Within GGA-PBE, HfVCo2Si2 (space group Pmc2_1) is found to have a cell volume of 159.2 Å³ and a number of atoms in the cell of 12.

Ca2SiO4 (space group P2_1/m) was studied in r²SCAN, where its unit-cell volume (Z = 2) equals 183.1 Å³.

Bi2InSe4Cl (space group C2/m) was studied in PBEsol+D3, where its cell volume V (Z = 2) equals 403.2 Å³ and its volume per atom equals 25.20 Å³.

GeC7 (space group P-43m) was studied in LAK, where its volume of the conventional unit cell (8 atoms) equals 58.68 Å³.